DFT-PBE predicts that RuPd (space group P4/mmm, No. 123) has a unit-cell volume (Z = 1) of 29.11 Å³ and a volume per atom of 14.55 Å³.
DFT-PBEsol gives Mg2Cu3O5 (space group Imm2, No. 44) a unit cell volume (Z = 2) of 210.4 Å³ and a volume per atom of 10.52 Å³.
DFT-r2SCAN gives NaPr3Ge4O13 (space group P-1) a unit cell volume of 565.3 Å³ and a number of atoms in the cell of 42.
PBE+D3(BJ) predicts that B4N3Sb (space group P-6m2, No. 187) has a cell volume of 102.1 Å³ and a number of atoms in the cell of 8.
DFT-r2SCAN predicts that Co3Ag3O4 (space group R-3m, No. 166) (remark: not the ground state) has a volume of the conventional unit cell (hexagonal axes) of 450.0 Å³, a number of atoms in the cell of 30 and a volume per atom of 15.00 Å³.
DFT-PBEsol predicts that RbVS2O8 (space group C2/m, No. 12) has a cell volume of 347.9 Å³, a number of formula units Z of 2 and a volume per atom of 14.50 Å³.
DFT-PBEsol gives Ga4Al3P4As3 (space group Imm2) a volume of the conventional unit cell (Z = 2) of 596.4 Å³.
DFT (LDA) gives K2HgGeSe4 (space group I-42m, No. 121) a unit cell volume (16 atoms) of 406.0 Å³ and a volume per atom of 25.38 Å³.
HSEsol predicts that InAu2SbBi2 (space group Cm, No. 8) has a cell volume (12 atoms) of 313.5 Å³.
DFT-r2SCAN gives Rb3MgAu10 (space group Cmmm, No. 65) a cell volume (28 atoms) of 689.1 Å³.
SevenNet-0 (machine-learned potential) gives ilmenite cadmium metastannate a volume of the unit cell (hexagonal axes) of 407.9 Å³ and a number of formula units Z of 6.
PBEsol+D3 predicts that alpha-carbon monoxide (space group P2_13, No. 198) has a volume of the unit cell (8 atoms) of 157.3 Å³.
DFT-PBE predicts that Na2Sb2S3Se (space group Imm2, No. 44) has a unit cell volume (16 atoms) of 373.2 Å³.
PET-OMat-S+D3(BJ) (machine-learned potential) predicts that Ca5OSe4 (space group I4/mmm, No. 139) has a volume of the unit cell (20 atoms) of 466.8 Å³.
DFT-r2SCAN predicts that L12 Ni3Pt (space group Pm-3m) has a cell volume (Z = 1) of 47.56 Å³ and a volume per atom of 11.89 Å³.
DFT-r2SCAN predicts that KMgBr3 (space group Pm) has a unit cell volume of 169.0 Å³, a number of atoms in the cell of 5 and a volume per atom of 33.80 Å³.
DFT-r2SCAN predicts that ScCo3B2 (space group P6/mmm, No. 191) has a unit cell volume of 60.25 Å³ and a number of atoms in the cell of 6.
DFT-r2SCAN gives LiBa2CuSb2 (space group P-6m2, No. 187) a cell volume V of 182.7 Å³, a number of formula units Z of 1 and a volume per atom of 30.45 Å³.
MACE-MPA-0 (machine-learned potential) predicts that Sr (space group Fm-3m) has a conventional cell volume of 219.2 Å³ and a number of atoms in the cell of 4.
DFT-r2SCAN gives YScAl2O6 (space group P2_1/m, No. 11) a conventional cell volume (20 atoms) of 195.4 Å³.
DFT-PBEsol predicts that Rh2MnAl (space group P4/mmm) has a cell volume V of 52.83 Å³ and a number of formula units Z of 1.
r2SCAN+rVV10 predicts that Mg2SiSb2Te (space group I-4m2, No. 119) has a unit cell volume (Z = 2) of 371.4 Å³.
DFT-r2SCAN gives PdGa5Al3O14 (space group P1, No. 1) a conventional cell volume of 217.6 Å³ and a number of atoms in the cell of 23.
OFR2 gives HfZr2Rh3 (space group Immm, No. 71) a unit cell volume of 210.9 Å³, a number of atoms in the cell of 12 and a volume per atom of 17.58 Å³.